DFT results

Q: What does r2SCAN give for monoclinic CaZn3O4 (Cm, No. 8)?
A: The single-crystal elastic constant C44 is 22.7 GPa, the single-crystal elastic constant C55 is 16.4 GPa, the single-crystal elastic constant C66 is 29.1 GPa, the single-crystal elastic constant C15 is 3.3 GPa, the single-crystal elastic constant C25 is 0.1 GPa and the single-crystal elastic constant C35 is 1.8 GPa.

Q: What does r2SCAN give for hexagonal YNi3Pt2 (P6/mmm, No. 191)?
A: The single-crystal elastic constant C11 is 272 GPa, the single-crystal elastic constant C12 is 134 GPa, the single-crystal elastic constant C13 is 104 GPa, the single-crystal elastic constant C33 is 350 GPa and the single-crystal elastic constant C44 is 68.5 GPa.

Task: estimate the r2SCAN result for InF2 (C2/c).
Answer: single-crystal elastic constant C46 -2.3 GPa

Q: What does r2SCAN give for orthorhombic neodymium metaphosphate (C2221, No. 20)?
A: The single-crystal elastic constant C11 is 177 GPa, the single-crystal elastic constant C12 is 70.2 GPa, the single-crystal elastic constant C13 is 30.2 GPa, the single-crystal elastic constant C22 is 161 GPa, the single-crystal elastic constant C23 is 13.2 GPa and the single-crystal elastic constant C33 is 135 GPa.